{"compound": "orthorhombic YSi(010) deposited on cubic NaCl(110), coincidence cell 3", "method": "r2SCAN+rVV10", "smallest cross-interface atomic separation [angstrom]": 2.77, "interface dipole potential step ΔV [eV]": 0.219}
{"compound": "ScPt2In7", "space_group": "I4/mmm", "method": "r2SCAN", "real part ε1 of the complex permittivity for 633 nm light": -1.4, "ε″(633 nm)": 26}